Calculated properties

Compound	Space group	Case	Functional	Remark	Result
orthorhombic K₅AsS₄Br₂	Amm2	-	HSE06	-	computed smallest direct gap 3.39 eV; computed band gap in the presence of spin-orbit coupling 3.39 eV
monoclinic SrMnGe₂O₆	C2/c	-	r2SCAN+U	-	total magnetic moment per atom 0.00 μB per atom
monoclinic sodium terbium dysprosium telluride (Na₃Tb₂DyTe₆)	C2/m	-	HSE06	4f levels left out	computed smallest direct gap 2.42 eV; computed band gap in the presence of spin-orbit coupling 1.45 eV; computed minimum vertical band gap in the presence of SOC 2.29 eV
tetragonal BeZnGe₂As₄	I4̄2m	-	HSE06+SOC	-	Seebeck coefficient S (undoped, DOS scattering, 300 K) -347 μV/K; Seebeck coefficient S (undoped, DOS scattering, 600 K) -306 μV/K; Seebeck coefficient S (undoped, DOS scattering, 900 K) -243 μV/K
InGeBi	Cm	-	PET-OMat-S (machine-learned potential)	-	bulk modulus 35 GPa
tetragonal Hf-Ni-Au compound Hf₂NiAu₃	P4mm	-	r2SCAN	-	nearest-neighbour bond length d(Hf–Au) 2.68 angstrom; nearest-neighbour bond length d(Ni–Au) 2.77 angstrom; nearest-neighbour bond length d(Hf–Ni) 2.79 angstrom
β-potassium tetrafluoroargentate(II)	-	(111̄) surface plane, outermost layer KF, subsurface F, F, KF and 2 Ag	r2SCAN	-	computed Eg(surface) 1.06 eV
orthorhombic thallium gallium tin selenide (TlGaSnSe₃)	Cmcm	-	r2SCAN+rVV10	-	interband transition threshold 0.53 eV; solar absorptance of an opaque sample 63 %; visible light transmittance of a 10 nm film 37 %; hyperbolic spectral bandwidth Δ(ħω) 0.00 eV; mean imaginary part of the interband dielectric function from 800 to 2500 nm 4.2
tetragonal Sr-Au-Al compound Sr₂AuAl₇	P4mm	-	r2SCAN	-	(ρλ)_max (worst transport axis) 66.0 ×10⁻¹⁶ Ω m²
rhombohedral SnTe₂ (tin ditelluride)	R3̄m	on the lattice of TiTe2	r2SCAN+D3(BJ)	-	lowest zone-center optical phonon frequency (negative if imaginary) 78.35 1/cm
tetragonal V-Cu-Fe compound V₅CuFe₄	P4/mmm	-	r2SCAN	doubtful: it relaxed to a cell whose proportions differ from the given one's by over 8%	heat of formation 0.00 eV per atom
monoclinic bismuth ruthenium oxide (BiRuO₄)	P2₁/c	-	HSE06	-	computed smallest direct gap 1.45 eV
triclinic CoSn₂V₃(PO₄)₆	P1	-	r2SCAN+U	-	energy above hull (E_hull) 76 meV atom⁻¹; volumetric mass density 3.71 g/cc; E_form (SOC) -2.316 eV per atom
CaB2Se4	Cccm	-	PBEsol	-	bulk modulus 44 GPa
rhombohedral Rb₂HgGeBr₆	R3̄	-	HSE06	-	computed smallest direct gap 1.93 eV; computed band gap in the presence of spin-orbit coupling 0.97 eV; computed minimum vertical band gap in the presence of SOC 1.91 eV
MgF₂ (magnesium fluoride)	-	film, in (110) orientation,, about 10 Å thick, with H for the outermost F	PBEsol	-	computed lowest direct bandgap 4.775 eV
tetragonal Ti₂CrCoIr₂Ga₂	P4̄m2	-	r2SCAN	-	electric field gradient Vzz at Ti 0.63 ×10²¹ V/m²; titanium electric field gradient (EFG) asymmetry parameter 0.70; magnitude of e²qQ/h at the Ti site 3.78 MHz; max. NQR freq. (Ti) 0.768 MHz; electric field gradient Vzz at Cr 1.04 ×10²¹ V/m²; chromium electric field gradient (EFG) asymmetry parameter 0.00
tetragonal yttrium scandium phosphide (YScP₂)	P4/mmm	-	r2SCAN	-	unscreened Drude ħω_p 2.02 eV; lowest unscreened intraband plasma energy over electric-field directions 1.95 eV; position of the lowest plasmon resonance 0.54 eV; transparency window width above the plasmon energy 0.00 eV; solar absorptance of an opaque sample 60 %; visible light transmittance of a 10 nm film 35 %
tetragonal Cr-Pd-In compound Cr₂Pd₉In	P4/mmm	-	r2SCAN	-	modulus of rigidity 54.1 GPa; Young's modulus E 146 GPa; Poisson's coefficient ν 0.35; volumetric mass density 10.7 g/cc; bulk modulus of elasticity 166 GPa; Ranganathan–Ostoja-Starzewski anisotropy index 1.5
D1a MoNi₄	-	-1.5% biaxial strain in the (001) plane	r2SCAN	-	lowest zone-center optical phonon frequency (negative if imaginary) 207.3 1/cm
rhombohedral strontium tin phosphide (SrSn₂P₂)	R3̄m	-	Boltzmann equation in r2SCAN	without scattering by electrons	ratio of κL in the most conductive direction to that in the least conductive at 300 K (Boltzmann transport, r²SCAN) 2.07; lowest directional κL at 300 K (r2SCAN+vdW) 3.71 W/m·K; mean κ_lat at T = 300 K obtained by solving the phonon Boltzmann equation with r2SCAN force constants 6.34 W/m·K
cubic Mo-Cd compound MoCd₄	Im3̄m	on the lattice of MoIn4	r2SCAN	-	lowest zone-center optical phonon frequency (negative if imaginary) 26.77 1/cm
monoclinic strontium beryllium oxide (Sr₃Be₂O₅)	P2₁/c	n-type conduction	HSE06+SOC	-	thermopower at 600 K for a doping level of 1e+18 cm⁻³ -478 μV/K; thermopower at 600 K for a doping level of 1e+19 cm⁻³ -283 μV/K; thermopower at 600 K for a doping level of 1e+20 cm⁻³ -114 μV/K
KLi3PbO4	P-1	-	r2SCAN	-	45 component of the elastic stiffness tensor in Voigt notation 3.7 GPa; 46 component of the elastic stiffness tensor in Voigt notation -4.3 GPa; 56 component of the elastic stiffness tensor in Voigt notation 5.0 GPa